Q: What does HSE06 give for F on O's site next to interstitial H in cubic Sc2O3 (Ia-3) (remark: shallow levels aren't counted)?
A: The q_max (most positive stable charge) is 2 e and the min. stable charge state is -2 e.

Q: What does HSE06 give for a vacancy on the In sublattice (V_In) in monoclinic InGaZnO4 (P2/m, no. 10) (compositionally ordered alloy) (remark: the host may rearrange around v_In(0); shallow levels aren't counted)?
A: The q_max (most positive stable charge) is 0 e.